At the r²SCAN level, a film of Er5Si3 on Si (111), with interfacial Li shows an interface energy E_int of 0.47 J m⁻². At the r²SCAN level, a film of ZrZn2 on GaN (000-1) shows an interface energy E_int of 0.02 J m⁻². At the r²SCAN level, a film of Pb on BAs (001) shows an interface energy E_int of 0.547 J m⁻². At the r²SCAN level, a film of YSe on In2AsP (110) shows an interface energy E_int of -0.16 J m⁻². According to r²SCAN, CoSi on Si(111), with segregated P has an interface energy E_int of 1.37 J m⁻². According to r²SCAN, a film of HfB2 on AlP (001) has an interface energy E_int of 1.66 J m⁻². According to r²SCAN, a film of ScNiGa2 on 4H-SiC (0001) has an interface energy E_int of 1.71 J m⁻². According to r²SCAN, Zr6FeAl2 on GaN(000-1) has an interface energy E_int of -1.17 J m⁻². According to r²SCAN, a film of EuSi2 on SiGe (110) has an interface energy E_int of 1.06 J m⁻². At the r²SCAN level, a film of Mo3Si on Si (100), with interfacial Zn shows an interface energy E_int of 1.48 J m⁻². At the r²SCAN level, a film of Cr3Ge on 6H-SiC (000-1) shows an interface energy E_int of 2.42 J m⁻². According to r²SCAN, W on BAs(110) has an interface energy E_int of 2.10 J m⁻².